Simulation summary

| formula | theory | result |
|---|---|---|
| YSi (111) on an AgInO2 (01-12) substrate | r2SCAN+rVV10 | shortest nearest-neighbor distance across the interface 1.70 Å; interface dipole potential step ΔV -0.674 eV |
| TaO2 (100) on an AlF3 (01-12) substrate | r2SCAN+rVV10 | shortest nearest-neighbor distance across the interface 1.88 Å; interface dipole potential step ΔV -2.41 eV |
| YNi2 (110) on a CaCl2 (110) substrate | r2SCAN+rVV10 | shortest nearest-neighbor distance across the interface 2.69 Å; interface dipole potential step ΔV -0.249 eV |
| PtTe (0001) on a SrO2 (001) substrate | r2SCAN+rVV10 | shortest nearest-neighbor distance across the interface 1.86 Å; interface dipole potential step ΔV -0.28 eV |
| Sc3InN (100) on a Bi2GeTe4 (0001) substrate | r2SCAN+rVV10 | shortest nearest-neighbor distance across the interface 2.90 Å |
| Ru (10-10) on a polar orthorhombic ZrO2 (100) substrate | r2SCAN+rVV10 | shortest nearest-neighbor distance across the interface 1.99 Å; interface dipole potential step ΔV 0.18 eV |
| LaPd3 (100) on a MgGeAs2 (001) substrate | r2SCAN+rVV10 | shortest nearest-neighbor distance across the interface 2.40 Å; interface dipole potential step ΔV -0.16 eV |
| Mo2N (101) on a BaSiO3 (001) substrate | r2SCAN+rVV10 | shortest nearest-neighbor distance across the interface 2.04 Å; interface dipole potential step ΔV 2.29 eV |